Computed values

With PBEsol, we obtain for Ni8Ge2B3 in Pmmn, No. 59 a plasma energy (a) of 3.0 eV, a plasma energy (b) of 2.6 eV and a plasma energy (c) of 2.8 eV. Calculations on BaPdPtSb2 in I4/mmm with PBEsol + spin-orbit coupling yield a plasma energy (a) of 3.5 eV and a plasma energy (c) of 1.9 eV. With r2SCAN, we obtain for Ca2CuAl3 in P63/mmc, No. 194 a plasma energy of 3.6 eV, a root mean square Fermi speed of 0.55 ×10⁶ m/s, a states of both spins at Fermi level of 0.33 per eV per atom, an electron phonon coupling lambda of 0.25, a transport electron phonon coupling of 0.26 and a phonon energy below which half of the transport coupling lies of 24 meV. With PBEsol, we obtain for Cr2TiTe4 in C2/m, No. 12 a plasma energy (carriers by spin, majority) of 2.0 eV, a states at Fermi level (carriers by spin, majority) of 0.36 per eV per atom, an electron phonon coupling lambda (carriers by spin, majority) of 0.50, a transport electron phonon coupling (carriers by spin, majority) of 0.55, a plasma energy (carriers by spin, minority) of 1.6 eV and a states at Fermi level (carriers by spin, minority) of 0.25 per eV per atom.